Simulation summary

compound; space group; functional; remark; result
PdIr₃La₆; No. 11; r²SCAN; -; cell volume (Z = 2) 588.8 Å³
Al₅RhMg; No. 123; r²SCAN; -; "cell volume (Z = 1) 117.7 Å³; volume per atom 16.82 Å³"
ZnHg₂SeTe₂; No. 44; GGA-PBEsol; -; cell volume (12 atoms) 362.2 Å³
NaAsF₆ (sodium hexafluoroarsenate(V)); No. 225; r²SCAN; -; "cell volume 513.9 Å³; number of atoms in the cell 32"
ZrO2; C2/m; r²SCAN; -; "cell volume (24 atoms) 357.1 Å³; volume per atom 14.88 Å³"
FeNb2S6; Cc; rVV10; -; "cell volume 679.0 Å³; number of atoms in the cell 36; volume per atom 18.86 Å³"
AgZnCsS₂; No. 67; MACE-MPA-0+D3(BJ) (machine-learned potential); -; "cell volume (Z = 4) 524.6 Å³; volume per atom 26.23 Å³"
Pd₂Rh₅Fe₄; No. 12; r²SCAN; -; "cell volume 303.8 Å³; number of formula units Z 2"
FeMnO₃; No. 62; r²SCAN; -; "cell volume 221.6 Å³; number of formula units Z 4"
Ni2Hg6Zn5; I-43m; GGA-PBE; -; cell volume (52 atoms) 916.8 Å³
InPt₅; No. 189; r2SCAN+SOC; -; cell volume (Z = 1) 95.85 Å³
Zn₄MgO₅; No. 119; HSE; -; "cell volume 238.2 Å³; number of formula units Z 2"
AcGaO₃; No. 167; r²SCAN; -; cell volume (hexagonal axes, 30 atoms) 369.6 Å³
rutile hafnium dioxide; -; GGA-PBEsol; -; "cell volume 74.46 Å³; number of formula units Z 2; volume per atom 12.41 Å³"
InSbO₃; No. 33; r²SCAN; -; cell volume (Z = 4) 354.9 Å³
IrMo; No. 123; HSE12s; -; "cell volume 28.81 Å³; number of formula units Z 1; volume per atom 14.40 Å³"
Mg₂LiNS; No. 123; PET-OMat-S (machine-learned potential); -; cell volume (5 atoms) 68.05 Å³
ZrHfS₂Se₂; No. 1; r2SCAN+D3(BJ); -; "cell volume 143.7 Å³; number of atoms in the cell 6"
TiSe₂ (titanium(IV) selenide); No. 186; r2SCAN+rVV10; -; cell volume (6 atoms) 134.6 Å³
V2O3(OH)2; C2/m; r2SCAN+rVV10; -; cell volume (Z = 2) 168.8 Å³
PtSb2; Fm-3m; optB86b-vdW; -; cell volume (12 atoms) 288.6 Å³
InFeY₃S₇; No. 173; GGA-PBEsol; -; "cell volume 480.0 Å³; number of atoms in the cell 24"
Ag2Cu3Zn; P4/mmm; GGA-PBEsol; -; cell volume (Z = 1) 80.85 Å³
CoPd3GeSi3; Pm; GGA-PBE; -; "cell volume 117.4 Å³; number of formula units Z 1"
cubic boron nitride; -; GGA-PBE; -; "cell volume (Z = 4) 47.75 Å³; volume per atom 5.968 Å³"
Tl₂BrCl; No. 225; r2SCAN+rVV10; -; "cell volume 464.8 Å³; number of formula units Z 4"
MnTiO₃ (manganese metatitanate); No. 62; rigid-ion Morse (force field); not the ground state; cell volume (Z = 4) 211.1 Å³
ZnPdIrCa₂; No. 8; optPBE-vdW; -; cell volume (Z = 2) 211.7 Å³
MgZn2As2; C2/m; SevenNet-0 (machine-learned potential); -; "cell volume (10 atoms) 197.2 Å³; volume per atom 19.72 Å³"
V₂InCl₆; No. 162; r²SCAN; -; "cell volume 236.2 Å³; number of formula units Z 1"
simple cubic elemental antimony; -; PET-OMAD-S (machine-learned potential); -; "cell volume 28.68 Å³; number of atoms in the cell 1"
Be (beryllium); No. 164; r²SCAN; -; cell volume (5 atoms) 39.40 Å³